Th5SnO12 [Pca21] (wavelength: 248, thickness: 2000, diameter: 80, bias: 5, gap: HSE06, bands: semilocal, shift: 0.34) was studied in AMSET (on r²SCAN's bands) (remark: with an input set by hand), where its photodiode electron mobility μ_n equals 66.9 cm² V⁻¹ s⁻¹ and its hole drift mobility in the photodiode equals 6.8 cm² V⁻¹ s⁻¹.